Computed values

We ran r2SCAN on orthorhombic CoSc3 (Immm) and found that its states at the Fermi level is 0.90 per eV per atom. We ran PBEsol on rhombohedral Hg2MgSe4Zn (R3m) and found that its lowest optical phonon at the zone centre (negative if imaginary) is 19.79 cm⁻¹.